Computed values

| compound | space group | case | theory | result |
|---|---|---|---|---|
| half-Heusler BiLaPd | - | - | r2SCAN | volume 27.7 Å³ per atom |
| cubic Co2FeGa(111) grown on cubic Cu(111), coincidence cell 2 | - | - | r2SCAN+rVV10 | work of separation 3.46 J/m²; shortest distance across 2.28 Å; contact potential -0.890 eV |
| ClLi2O2V | C2/m, no. 12 | - | r2SCAN+U | volume 10.8 Å³ per atom |
| ordered Mg0.75Zn0.25O | Imm2, no. 44 | Al-on-Zn substitution, on 1 of 8 sublattice sites | HSE06 | theoretical widest gap near the Fermi level 4.027 eV; theoretical gap between filled and empty levels 0.000 eV |